Na4NiPtSe4 (Cm)
functional: GGA-PBEsol
cell volume (20 atoms): 433.9 Å³

AgNbSe2 (P63/mmc)
functional: r²SCAN
cell volume: 174.3 Å³
number of atoms in the cell: 8

PdAu5Cd (Cm)
functional: r²SCAN
cell volume: 243.2 Å³
number of atoms in the cell: 14
volume per atom: 17.37 Å³

ordered GaP0.5As0.5 (Pca21)
functional: HSE
cell volume: 317.9 Å³
number of atoms in the cell: 16

NiCuIn4 (P4/mmm)
functional: PET-OMat-S (machine-learned potential)
cell volume (6 atoms): 124.7 Å³

Y2B2O4SeS (Cm)
functional: SevenNet-l3i5 (machine-learned potential)
cell volume (20 atoms): 389.5 Å³
volume per atom: 19.47 Å³

Ba7Pt5 (C2/m)
functional: r²SCAN
cell volume (24 atoms): 851.5 Å³
volume per atom: 35.48 Å³

CSi7 (P3m1)
functional: Tersoff (force field)
cell volume (8 atoms): 138.3 Å³
volume per atom: 17.29 Å³

SrCaAuAsO6 (Cm)
functional: r²SCAN
cell volume (Z = 2): 255.0 Å³

Ba3SiGe2O9 (R-3m)
functional: SevenNet-0 (machine-learned potential)
cell volume (hexagonal axes): 596.4 Å³
number of atoms in the cell: 45

GeAs2S5 (P-1)
functional: r2SCAN+rVV10
cell volume (64 atoms): 1548 Å³
volume per atom: 24.19 Å³

TiNbAlB6 (P-6m2)
functional: r²SCAN
cell volume (9 atoms): 78.12 Å³

LaMn2TaO6 (P42/n)
functional: r²SCAN
cell volume (40 atoms): 493.2 Å³

HfZn3 (P63/mmc)
functional: r²SCAN
cell volume: 125.1 Å³
number of atoms in the cell: 8

SnGa2O4 (Ama2)
functional: GGA-PBE
cell volume: 441.0 Å³
number of formula units Z: 4
volume per atom: 15.75 Å³

B3N2P (I-4m2)
functional: rSCAN
cell volume: 91.44 Å³
number of atoms in the cell: 12

YSc4AlGaN7 (Cm)
functional: GGA-PBEsol
cell volume (Z = 2): 311.1 Å³

Co3Pt2Pd5 (P4/mmm)
functional: optPBE-vdW
cell volume: 143.5 Å³
number of atoms in the cell: 10

LuAg (Pm-3m)
functional: WC
cell volume (Z = 1): 42.73 Å³

InVP2I2 (P-6m2)
functional: vdW-DF-cx
cell volume: 154.0 Å³
number of formula units Z: 1
volume per atom: 25.67 Å³

CoAs2O6 (P-31m)
functional: r²SCAN
cell volume: 88.83 Å³
number of formula units Z: 1

NbRuWTe6 (P21)
functional: r2SCAN+rVV10
cell volume: 1932 Å³
number of atoms in the cell: 72

Zn3Mo2O9 (P21/m)
functional: r²SCAN
cell volume (Z = 2): 409.4 Å³

RuIn7Ga8Sb16 (I-42m)
functional: r2SCAN+rVV10
cell volume: 1975 Å³
number of formula units Z: 2

Sr2Ir3O8 (R-3m)
functional: r²SCAN
cell volume (hexagonal axes): 548.7 Å³
number of formula units Z: 3

Pt4Au3Sn (I4/mmm)
functional: SG4
cell volume (Z = 2): 259.7 Å³

NaLiHfTeO6 (R3)
functional: r²SCAN
cell volume (hexagonal axes): 367.4 Å³
number of formula units Z: 3

ZnSn3O4 (Pmm2)
functional: DFT-LDA
cell volume (8 atoms): 133.1 Å³
volume per atom: 16.64 Å³

ZrTaN2 (P-3m1)
functional: GGA-PBE
cell volume: 46.81 Å³
number of atoms in the cell: 4

C2As2Te (P-3m1)
functional: PBEsol+D3(BJ)
cell volume: 76.89 Å³
number of atoms in the cell: 5

α-cadmium diphosphide
functional: GGA-PBEsol
cell volume: 274.4 Å³
number of formula units Z: 4

Co2NiGa (P4/mmm)
functional: DFT-LDA
cell volume: 43.06 Å³
number of atoms in the cell: 4